Calculated properties

Crystal; Symmetry; Case; Functional; Result; experimental value
(Lu0.65In0.35)2Si2O7; C2/m, no. 12; configurationally random alloy; HSE06; "computed E_g (with SOC) 5.46 eV; computed bowing constant of the band gap 1.75 eV; E_g bowing b including spin-orbit effects 1.84 eV"; -
Ba16Ti7SnSe32; Cm; -; HSEsol; "computed E_g (with SOC) 2.61 eV; mass density 5.02 g/cm^3; decomposition energy (negative if stable) 2 meV/atom"; -
TiW; Cmmm, no. 65; -; r2SCAN; computed E_g (with SOC) 0.00 eV; -
La3Pt2In3; P-62m, no. 189; -; r2SCAN; computed E_g (with SOC) 0.00 eV; -
CaMgPb; Pnma, no. 62; -; HSE06; computed E_g (with SOC) 0.00 eV; -
In32Te31SeS16; Cm; -; HSEsol; "computed E_g (with SOC) 1.62 eV; mass density 5.31 g/cm^3; decomposition energy (negative if stable) 39 meV/atom"; -
Th7Ir3; P6_3mc, no. 186; -; r2SCAN; computed E_g (with SOC) 0.00 eV; band gap = 0 eV (D10_2, a metal, no gap)
YCu4Au; F-43m; -; r2SCAN; computed E_g (with SOC) 0.00 eV; -
La2Au3Sb; Fmmm; -; HSE06; computed E_g (with SOC) 0.00 eV; -
Ba4InBi; C2/c, no. 15; -; r2SCAN; computed E_g (with SOC) 0.00 eV; -
Ge2.667Si0.333N4; P6_3/m, no. 176; configurationally random alloy; HSE06; computed E_g (with SOC) 3.97 eV; -
Y4As2TeSe; P2/m; -; r²SCAN+rVV10; computed E_g (with SOC) 0.00 eV; -